- K2CdSiO4 (Pca2_1): r²SCAN K 3p PDOS per atom integrated over occupied states 6.0, occupied K 3p band centre relative to the VBM -12.03 eV, Cd 4d PDOS per atom integrated over occupied states 9.9, occupied Cd 4d band centre relative to the VBM -6.36 eV, Si 3p PDOS per atom integrated over occupied states 0.9, occupied Si 3p band centre relative to the VBM -3.15 eV
- CaO2 (C2/c), F incorporated on the O sublattice: r2SCAN with HSE06 band edges E_ZPL (electron capture, initial charge 0) 3.23 eV, Franck–Condon shift for electron capture at charge 0 1.24 eV, average phonon energy for electron capture in charge state 0 46 meV, HR factor S, lower limit (e⁻ capture, charge state 0) 27.1, classical barrier for nonradiative electron capture in the 0 charge state 0.79 eV, luminescence band maximum for radiative capture of an electron by the defect with charge 0 1.98 eV
- RhSn (P213): r²SCAN elastic constant C11 243 GPa, elastic constant C12 119 GPa, elastic constant C44 63.1 GPa
- Ta5Ru (C2/m), ε_[010] = -3%, uniaxial: GGA-PBEsol (remark: without LO-TO splitting) top zone-centre optical mode 204 cm-1